First-principles data

When TlFeSe2 (No. 119) is calculated with DFT (r2SCAN), the magnetic moment is 0.00 μB per formula unit.
We ran r²SCAN+rVV10 on Ca4SbCl5 (No. 12) and found that its magnetic moment is 0.00 μB per formula unit.